DFT results

crystal, symmetry, functional, remark, B/G, vl [km s⁻¹], transverse acoustic velocity [km s⁻¹], vm [km s⁻¹], Debye characteristic temperature [K], "κph,min [W m-1 K-1]"
Fe₂Co₅Ir, "I4/mmm, #139", r²SCAN, "metallic, and in good metals electrons carry most of the heat", 2.12, 5.76, 3.10, 3.46, 454, 1.3
ZrPdPt4, Cmcm, r²SCAN, "metallic, and in good metals electrons carry most of the heat", 2.67, 4.52, 2.26, 2.53, 300, 0.79
ZrAuZn₁₁, "C2/m, #12", r²SCAN, "metallic, and in good metals electrons carry most of the heat", 1.89, 4.71, 2.62, 2.92, 352, 0.91
MnFeN2, R3m, r²SCAN, "metallic, and in good metals electrons carry most of the heat", 2.85, 6.59, 3.23, 3.62, 488, 1.5
Rb₃Pr₃P₄S₁₆, "P1̄, #2", r²SCAN+rVV10, -, 1.93, 3.30, 1.83, 2.04, 203, 0.43
Cu₂MnZrS₄, "I4̄2m, #121", r²SCAN, -, 4.38, 4.84, 2.02, 2.29, 250, 0.66
CoFe3(PO4)4, Pm, r²SCAN+U, -, 1.14, 5.99, 3.81, 4.19, 554, 1.5
AgAu₂SnTe₄, "I4̄2m, #121", r²SCAN+rVV10, "metallic, and in good metals electrons carry most of the heat", 4.69, 3.07, 1.25, 1.42, 133, 0.31